Computed values

[harmonic phonons (r²SCAN+rVV10, with PBEsol+U's Born charges)] CuCl2 (cupric chloride) (Pnnm): harmonic heat capacity CV at 298 K (r2SCAN) = 69.6 J/(mol K); vs measured: CuCl2 (crII): heat capacity 71.88 J/(mol K) (298.15 K)
[r2SCAN] TiRh2Pt5 (Pbam): ΔE_hull = 27 meV per atom, cohesive energy = 5.97 eV per atom, density of states at the Fermi level = 0.90 per eV per atom, unrenormalized Sommerfeld coefficient γ0 = 17.04 mJ/(mol K²), theoretical density = 17.24 g/cm³, E_form (SOC) = -0.464 eV per atom
[r²SCAN+rVV10] NbNi2S3 (P2_1/m): ΔE_hull = 114 meV per atom, cohesive energy = 5.06 eV per atom, density of states at the Fermi level = 0.52 per eV per atom, unrenormalized Sommerfeld coefficient γ0 = 7.38 mJ/(mol K²), theoretical density = 4.98 g/cm³
[r2SCAN] Ti3FeRh2Al3 (P-62m): ΔE_hull = 82 meV per atom, cohesive energy = 5.14 eV per atom, density of states at the Fermi level = 0.38 per eV per atom, unrenormalized Sommerfeld coefficient γ0 = 8.10 mJ/(mol K²), theoretical density = 6.18 g/cm³
[r2SCAN] Cu2Al3:Pt,Ga (2 Pt_Cu per 8 Cu sites, 1 Ga_Al per 12 Al sites): volumetric change from elements to compound = 2.01 %, ΔfH = -0.415 eV/atom, formation energy relative to competing phases = 0.022 eV/atom
[PBEsol] Ca2PI (R-3m): lowest optical-branch frequency at the BZ center (negative for an imaginary mode) = 70.61 cm-1, direction-averaged CLTE at 300 K = 18.26 10⁻⁶/K, basal-plane linear expansion coefficient α⊥ at 300 K = 15.75 10⁻⁶/K, linear thermal expansivity along c at 300 K = 23.27 10⁻⁶/K, mode-averaged Grüneisen parameter at T = 300 K = 1.460, Cp (300 K) = 96.48 J/(mol K)
[r2SCAN] YCuHfS4 (Imma): isochoric molar heat capacity at 50 K = 44.1 J/(mol K), isochoric molar heat capacity at 100 K = 95.9 J/(mol K), isochoric molar heat capacity at 200 K = 144.9 J/(mol K), isochoric molar heat capacity at 298 K = 160.3 J/(mol K), isochoric molar heat capacity at 600 K = 170.8 J/(mol K), isochoric molar heat capacity at 1000 K = 172.9 J/(mol K)
[PBEsol+DMFT] CoCu2Al3 (P3m1), (11-20) surface plane, 5.4 Å film: electronic heat capacity coefficient = 24.756 mJ/(mol K²)
[r2SCAN] MgPd5Si (P4/mmm): ΔE_hull = 0.0 meV per atom, cohesive energy = 4.44 eV per atom, density of states at the Fermi level = 0.31 per eV per atom, unrenormalized Sommerfeld coefficient γ0 = 5.18 mJ/(mol K²), theoretical density = 9.09 g/cm³
[PBEsol+DMFT] Ti2PdSi2 (P4/mbm), (100) surface, 6.2 Å film: electronic heat capacity coefficient = 7.575 mJ/(mol K²)
[r2SCAN] NiPd2Sn4 (C2/m): ΔE_hull = 55 meV per atom, cohesive energy = 3.99 eV per atom, density of states at the Fermi level = 0.40 per eV per atom, unrenormalized Sommerfeld coefficient γ0 = 6.65 mJ/(mol K²), theoretical density = 8.76 g/cm³, E_form (SOC) = -0.289 eV per atom
[PBEsol+DMFT] Hf2NbCN2 (Imm2): electronic heat capacity coefficient = 4.650 mJ/(mol K²)
[PBEsol+DMFT] Ti2Mn (I4/mmm): electronic heat capacity coefficient = 13.464 mJ/(mol K²)
[r2SCAN] Y8CoGa2 (C2/m): ΔE_hull = 73 meV per atom, cohesive energy = 4.19 eV per atom, density of states at the Fermi level = 0.70 per eV per atom, unrenormalized Sommerfeld coefficient γ0 = 18.0 mJ/(mol K²), theoretical density = 5.14 g/cm³
[r2SCAN] GdCuAl (P-62m): ΔE_hull = 0.0 meV per atom, cohesive energy = 4.28 eV per atom, density of states at the Fermi level = 0.51 per eV per atom, unrenormalized Sommerfeld coefficient γ0 = 3.60 mJ/(mol K²), theoretical density = 7.11 g/cm³
[r2SCAN] Nb4Ru (C2/m): ΔE_hull = 59 meV per atom, cohesive energy = 6.55 eV per atom, density of states at the Fermi level = 0.71 per eV per atom, unrenormalized Sommerfeld coefficient γ0 = 8.40 mJ/(mol K²), theoretical density = 9.23 g/cm³; vs measured: Nb0.8Ru0.2 (alloy, Im-3m): Sommerfeld coefficient 1.9 mJ/(mol K²)
[r²SCAN+U] YbUO4 (R-3m): ΔE_hull = 0.0 meV per atom, density of states at the Fermi level = 0.54 per eV per atom, unrenormalized Sommerfeld coefficient γ0 = 7.68 mJ/(mol K²), theoretical density = 10.44 g/cm³, Fermi-level DOS including spin-orbit effects = 0.61 per eV per atom
[r2SCAN] Ba2Pd4InSn3 (P-4m2): ΔE_hull = 1 meV per atom, cohesive energy = 4.01 eV per atom, density of states at the Fermi level = 0.66 per eV per atom, unrenormalized Sommerfeld coefficient γ0 = 15.5 mJ/(mol K²), theoretical density = 7.93 g/cm³, E_form (SOC) = -0.736 eV per atom
[r2SCAN] La3Cu3Ga (Cmcm): ΔE_hull = 37 meV per atom, cohesive energy = 4.06 eV per atom, density of states at the Fermi level = 0.83 per eV per atom, unrenormalized Sommerfeld coefficient γ0 = 13.72 mJ/(mol K²), theoretical density = 7.07 g/cm³
[r2SCAN] AgSbTeO6 (P-31c): 50 K vibrational entropy = 22.5 J/(mol K), 100 K vibrational entropy = 60.3 J/(mol K), 200 K vibrational entropy = 129.6 J/(mol K), 298 K vibrational entropy = 189.0 J/(mol K), 600 K vibrational entropy = 321.3 J/(mol K), 1000 K vibrational entropy = 430.2 J/(mol K)
[r2SCAN] CaPdCuSi2 (I-4m2): ΔE_hull = 11 meV per atom, cohesive energy = 4.50 eV per atom, density of states at the Fermi level = 0.42 per eV per atom, unrenormalized Sommerfeld coefficient γ0 = 4.90 mJ/(mol K²), theoretical density = 5.27 g/cm³
[r2SCAN] Ca4Ni4Ga (C2/m): ΔE_hull = 16 meV per atom, cohesive energy = 3.53 eV per atom, density of states at the Fermi level = 0.51 per eV per atom, unrenormalized Sommerfeld coefficient γ0 = 10.80 mJ/(mol K²), theoretical density = 4.24 g/cm³
[r2SCAN] Cr2Ni3Rh4 (C2/m): ΔE_hull = 57 meV per atom, cohesive energy = 4.79 eV per atom, density of states at the Fermi level = 0.89 per eV per atom, unrenormalized Sommerfeld coefficient γ0 = 18.90 mJ/(mol K²), theoretical density = 10.08 g/cm³
[r²SCAN+rVV10] amorphous Si41N30B29 at 2.800 g/cm³ (remark: a learned potential made the glass): vibrational entropy at 300 K = 1.43 k_B per atom, zero-point energy per atom = 104 meV per atom